Calculated properties

crystal & symmetry & theory & result \\
\hline
Hg3S2Se & Cmc21 & PET-MAD-S 1.6 (machine-learned potential) & unit cell volume 655.5 Å³; number of atoms in the cell 24 \\
AlAg$_3$Ba$_4$ & #25 & PET-OMat-S (machine-learned potential) & unit cell volume (8 atoms) 298.8 Å³ \\